Simulation summary

Ge2Se (Cmcm) by r2SCAN+D4 -> unit-cell volume 298.0 Å³, number of formula units Z 4
TaV2Cr4Mo (Pmmm) by MACE-MPA-0 (machine-learned potential) -> volume of the unit cell (8 atoms) 107.7 Å³